Calculated properties

r²SCAN with HSE06 band edges gives a N atom occupying an O lattice site (N_O) in Bi7O18Ta3 (space group P1) (Wyckoff position 1a (0.12, 0.51, 0.43)) a zero-phonon energy for electron capture at a centre of charge 0 of 2.84 eV, a lattice reorganization energy λ (e⁻ capture, initial q = 0) of 0.98 eV, a mean phonon energy ħω for electron capture at q = 0 of 46 meV, a classical nonradiative multiphonon (NMP) barrier for electron capture in charge state 0 of 0.88 eV, a PL peak position for radiative electron capture by the 0 charge state of 1.86 eV and a PL band width W(300 K) for electron capture by the 0 state of 0.59 eV.
r²SCAN with HSE06 band edges predicts that a N atom occupying an O lattice site (N_O) in GaO (space group P4_12_12) (remark: further charges may be stable) has a zero-phonon energy for electron capture at a centre of charge 0 of 3.19 eV, a lattice reorganization energy λ (e⁻ capture, initial q = 0) of 0.78 eV, a mean phonon energy ħω for electron capture at q = 0 of 47 meV, a S (Huang–Rhys, lower bound) for e⁻ capture at q = 0 of 16.4, a classical nonradiative multiphonon (NMP) barrier for electron capture in charge state 0 of 1.87 eV and a PL peak position for radiative electron capture by the 0 charge state of 2.41 eV.